ScOF (space group #166) by PET-OMat-S (machine-learned potential) => unit cell volume (hexagonal axes) 201.1 Å³, number of atoms in the cell 18
Sc₂Ru₃Al₂ intermetallic (space group #12) by r2SCAN => volume of the unit cell (14 atoms) 218.5 Å³
CuGa₂SiN₄ (space group #187) by PET-MAD-S 1.6 (machine-learned potential) => conventional cell volume (Z = 1) 82.63 Å³
HfTa2MoC4 (space group C2/m) by PET-OMAD-S (machine-learned potential) => unit cell volume (Z = 2) 176.6 Å³